Calculated properties

Ag3CuIn4Te8 (space group P-4)
functional: r2SCAN+rVV10
cell volume V (16 atoms): 520.0 Å³

TiW2Nb2C5 (space group #156)
functional: PET-OMat-S (machine-learned potential)
conventional cell volume: 110.4 Å³
number of formula units Z: 1

Pt2Ta (space group #71)
functional: TM
unit-cell volume: 93.73 Å³
number of atoms in the cell: 6

NiPd3Ge2Si2 (space group #6)
functional: AM05
unit cell volume: 116.7 Å³
number of formula units Z: 1
volume per atom: 14.58 Å³

Bi3Se4 (space group #12)
functional: r2SCAN+rVV10
conventional cell volume: 431.8 Å³
number of formula units Z: 2

ScY2AlN4 (space group P2/m)
functional: PET-OMAD-S (machine-learned potential)
volume of the unit cell (8 atoms): 96.43 Å³
volume per atom: 12.05 Å³

CoTa2O6 (space group P42/mnm)
functional: PBE+U
conventional cell volume (18 atoms): 212.4 Å³
volume per atom: 11.80 Å³

PbSnSi2Ge4 (space group #42)
functional: LDA
unit-cell volume: 774.4 Å³
number of atoms in the cell: 32

Os7Co (space group #187)
functional: r2SCAN
unit cell volume (8 atoms): 109.0 Å³

PdRuSc2 (space group #225)
functional: PET-OMat-S (machine-learned potential)
cell volume V: 276.0 Å³
number of formula units Z: 4

CaScZnGa (space group F-43m)
functional: PET-OMat-S (machine-learned potential)
conventional cell volume (16 atoms): 344.3 Å³

CuScCaSrO6 (space group #216)
functional: SevenNet-0 (machine-learned potential)
cell volume: 489.2 Å³
number of formula units Z: 4
volume per atom: 12.23 Å³